First-principles data

| compound | symmetry | theory | net spin moment [Bohr magnetons per atom] |
|---|---|---|---|
| MnHF | Pmn2_1, No. 31 | DFT (r2SCAN) | 0.00 |